DFT results

VCo4Be5 [#123] | DFT-r2SCAN | magnetic moment 1.43 μB per formula unit